Calculated properties

We ran r2SCAN+rVV10 with HSE06 band edges on 1L-PtSeTe/1L-MoTeS (remark: unreliable, as it has next to no gap) and found that its electron barrier from MoTeS into PtSeTe is 0.846 eV. When 1L-GaS/1L-SnSe is calculated with r2SCAN+rVV10 with HSE06 band edges, the electron barrier from SnSe into GaS is -0.335 eV. When 1L-ZrSe2/1L-WSSe is calculated with r2SCAN+rVV10 with HSE06 band edges, the electron barrier from WSSe into ZrSe2 is -1.54 eV. When Mo0.75W0.25Se2 on PbI2 is calculated with r2SCAN+rVV10 with HSE06 band edges, the electron barrier from PbI2 into Mo0.75W0.25Se2 is 0.498 eV.